Simulation summary

We ran DFT (PBEsol) on In2GeTe4 [C2/m] and found that its density of states within about 0.2 eV of the Fermi level is 0.244 states/eV per atom. We ran vdW-DF-cx on IrAg2CuAl4 [P3m1] ([11-20] axis strained uniaxially by -0.8%) and found that its density of states within about 0.2 eV of the Fermi level is 0.233 states/eV per atom.